{"formula": "gallium orthovanadate", "sg": "Cmcm, #63", "xc": "r²SCAN+D3(BJ)-ATM", "unit cell volume [Å³]": 272.6, "number of formula units Z": 4, "volume per atom [Å³]": 11.36}